First-principles data

Compound	Space group	Method	Partial charge on oxygen from Bader analysis [e]
Li₃TcO₅	P1̄, No. 2	r2SCAN	-1.08